{"formula": "Sr6Pd3Ga", "sg": "P21/m, #11", "xc": "r²SCAN", "formation energy [eV per atom]": -0.43}
{"formula": "KPbCrCl6", "sg": "P312, #149", "xc": "r²SCAN+U+rVV10", "formation energy [eV per atom]": -1.55}
{"formula": "Rb2WI6", "sg": "I4/m", "xc": "r²SCAN+U+rVV10", "formation energy [eV per atom]": -0.88}
{"formula": "RhPt2Ag", "sg": "R-3m", "xc": "r²SCAN", "formation energy [eV per atom]": -0.01}
{"formula": "MgHfZr", "sg": "P21/m", "case": "2 + 2 superlattice", "xc": "r²SCAN", "formation energy [eV per atom]": 0.04}
{"formula": "Zn4AlGa3P4O4", "sg": "P1, #1", "xc": "MACE-MPA-0 (machine-learned potential)", "formation energy [eV per atom]": -0.99}
{"formula": "La2AgZn", "sg": "Fm-3m, #225", "xc": "r²SCAN", "formation energy [eV per atom]": -0.28}
{"formula": "Mg8Ag6Sn", "sg": "R-3, #148", "xc": "r²SCAN", "formation energy [eV per atom]": -0.11}
{"formula": "Ta3Be16C10", "sg": "P4/mmm", "xc": "r²SCAN", "formation energy [eV per atom]": -0.26}
{"formula": "KNaLaNbO5", "sg": "P4/nmm, #129", "xc": "r²SCAN", "formation energy [eV per atom]": -2.93}
{"formula": "BiInSe2", "sg": "R-3m, #166", "xc": "GGA-PBEsol", "formation energy [eV per atom]": -0.38}
{"formula": "La2S5", "sg": "P42/mnm, #136", "xc": "r²SCAN+rVV10", "formation energy [eV per atom]": -1.78}
{"formula": "GdRuIrSi2", "sg": "I-4m2, #119", "xc": "r²SCAN", "formation energy [eV per atom]": -1.08}
{"formula": "Mg4ZrTi3O12", "sg": "P-1, #2", "xc": "HSE", "formation energy [eV per atom]": -3.04}
{"formula": "La2Pd3InAl4", "sg": "P-4m2, #115", "xc": "r²SCAN", "formation energy [eV per atom]": -0.80}
{"formula": "LiTaIrAl", "sg": "F-43m, #216", "xc": "r²SCAN+SOC", "remark": "doubtful: it includes the strain energy of another functional's geometry", "formation energy [eV per atom]": -0.76}